r²SCAN gives the 155Gd Mössbauer spectrum of NaGdRhH6 [F-43m] an isomer shift δ at the Gd site referred to a source embedded in SmPd$_{3}$ of 0.60 mm/s and an e²qQ for Gd of 0.06 mm/s.